Computed values

Crystal  Space group  Method  Result
CdAs4  P21/c  r2SCAN+rVV10  cell volume V (Z = 2) 241.1 Å³; volume per atom 24.11 Å³
CdAuNi2  P4/mmm, tetragonal  r2SCAN+SOC  cell volume V 56.66 Å³; number of atoms in the cell 4
GdIBrCl  P-1  r2SCAN+rVV10  cell volume V 295.9 Å³; number of formula units Z 2
GaZr4B  P4/mcc, tetragonal  DFT (LDA)  cell volume V (12 atoms) 207.9 Å³; volume per atom 17.33 Å³
MnNaFr2O4  P21/m, monoclinic  r2SCAN+U  cell volume V 320.2 Å³; number of atoms in the cell 16
CuCl  Fm-3m  revPBE  cell volume V (8 atoms) 142.0 Å³
Ni5HfB2  Immm, orthorhombic  DFT-r2SCAN  cell volume V 165.1 Å³; number of atoms in the cell 16; volume per atom 10.32 Å³
BiCuO2  R-3m, rhombohedral  DFT-r2SCAN  cell volume V (hexagonal axes) 158.8 Å³; number of atoms in the cell 12; volume per atom 13.23 Å³
Ca2STe  P4/mmm, tetragonal  DFT-r2SCAN  cell volume V 112.7 Å³; number of formula units Z 1
RbTlCu2H4  F-43m  r2SCAN0  cell volume V (32 atoms) 450.8 Å³
WRe2C2  P63/mmc  DFT-r2SCAN  cell volume V 110.8 Å³; number of atoms in the cell 10
BeGeN2  Pca21, orthorhombic  DFT-r2SCAN  cell volume V (16 atoms) 148.8 Å³